- AgCNTe [No. 58]: DFT-LDA directional harmonic mean hole mass ⟨1/mh*⟩⁻¹ 0.449 m0
- GeSbTe [No. 52]: hybrid DFT (HSE06) calculated Eg (direct) 1.19 eV, calculated SOC-corrected band gap 1.05 eV, calculated min. direct gap (incl. SOC) 1.13 eV
- C14H18Cu2N2O14 [P-1]: hybrid DFT (HSE06) calculated energy gap 3.72 eV
- CuInF₅ [No. 15]: DFT (r2SCAN) hydrostatic pressure coefficient of the energy gap -11.3 meV/GPa, calculated band gap volume deformation potential 0.84 eV, calculated direct band gap deformation potential ∂Eg,dir/∂ln V 0.76 eV, d ln M/d ln V 0.03, bulk modulus 74.7 GPa
- TiMnCoGe [No. 216], at 600 K: DFT (r2SCAN) κL 16 W m-1 K-1, κL (isotopically pure) 17 W m-1 K-1, κ_lat (grain size 100 nm) 13 W m-1 K-1, lattice thermal diffusivity (D_lat) 4.7 mm²/s, isochoric heat capacity per unit volume 3.35 MJ/(m³ K), heat-capacity-weighted anharmonic linewidth (% of frequency) 0.52
- La4AuGeN [Cmcm]: DFT (r2SCAN) ε″ (interband, 0.5 eV) 43, ε″ (interband, 0.75 eV) 29, ε″ (interband, 1 eV) 27, ε″ (interband, 1.25 eV) 25, ε″ (interband, 1.5 eV) 21, ε″ (interband, 2 eV) 14
- monoclinic potassium hexabromotellurate [No. 14]: r²SCAN+rVV10 effective hole mass along a direction tilted 7° from the normal to the a–b plane 1.1 m0, hole mass along the b-axis 3.7 m0, effective mass of holes at 7° to the a-axis 4.2 m0
- FrLaS₂ [No. 194], on the lattice of FrLuS2: DFT (PBEsol) lowest optical phonon frequency at Γ (imaginary shown as negative) 45.67 cm^-1, mean clamped-ion dielectric constant 5.943, directionally averaged long-wavelength refractive index 2.438, signed birefringence (nε − nω) -0.070